Computed values

Task: estimate the MPB, on r2SCAN with the gap of HSE06 result for zinc-blende beryllium telluride.
Answer: lower wavelength bound of a waveguide's anomalous-dispersion regime 613 nm